First-principles data

Task: estimate the r2SCAN result for Nb3Rh4In (Pmma).
Answer: unit cell volume 254.2 Å³ and number of atoms in the cell 16

Task: estimate the EAM (force field) result for 4H-Ag.
Answer: unit cell volume 68.41 Å³, number of atoms in the cell 4 and volume per atom 17.10 Å³

Q: What does r2SCAN+rVV10 give for CsBaInTe3 (Cmcm)?
A: The unit cell volume (24 atoms) is 1050 Å³ and the volume per atom is 43.77 Å³.

Q: What does r2SCAN give for Hf8In2Al2N5 (R-3m)?
A: The unit cell volume (hexagonal axes) is 785.9 Å³, the number of atoms in the cell is 51 and the volume per atom is 15.41 Å³.

Task: estimate the r2SCAN result for CoCuInSb (P2/m).
Answer: unit cell volume (8 atoms) 140.7 Å³ and volume per atom 17.58 Å³

Q: What does r2SCAN give for Zr4Si3GeTe2Se2 (Fmm2)?
A: The unit cell volume is 1018 Å³ and the number of formula units Z is 4.

Q: What does PET-OMat-S (machine-learned potential) give for GaSb?
A: The unit cell volume (8 atoms) is 240.1 Å³ and the volume per atom is 30.02 Å³.

Task: estimate the WC result for rock-salt GaN (Fm-3m).
Answer: unit cell volume (8 atoms) 75.76 Å³

Q: What does rev-vdW-DF2 give for Ca2LaInN (P4/mmm)?
A: The unit cell volume is 125.2 Å³ and the number of atoms in the cell is 5.

Task: estimate the PET-OMat-S (machine-learned potential) result for Fe2Co3PtNi2 (Cmmm).
Answer: unit cell volume (16 atoms) 187.6 Å³

Q: What does PET-MAD-S 1.6+D3(BJ) (machine-learned potential) give for Mg2Cd4ZnS7 (R3m)?
A: The unit cell volume (hexagonal axes) is 980.6 Å³ and the number of atoms in the cell is 42.

Task: estimate the r2SCAN result for Sc2GeS4 (Fd-3m).
Answer: unit cell volume 1261 Å³ and number of formula units Z 8

Q: What does r2SCAN+SOC give for VTaP2 (P-3m1)?
A: The unit cell volume is 58.21 Å³ and the number of atoms in the cell is 4.

Task: estimate the PET-OMat-S (machine-learned potential) result for CuGe4SSe4 (R3m).
Answer: unit cell volume (hexagonal axes, 30 atoms) 700.4 Å³

Q: What does PBE+U give for LiFe11O17 (Cm)?
A: The unit cell volume is 756.3 Å³, the number of formula units Z is 2 and the volume per atom is 13.04 Å³.

Task: estimate the PBEsol result for Co4CuNiAl2 (Cmmm).
Answer: unit cell volume (16 atoms) 177.3 Å³ and volume per atom 11.08 Å³